r2SCAN predicts that cubic PtRuZrSc (F-43m) has a V/N of 17.5 Å^3/atom.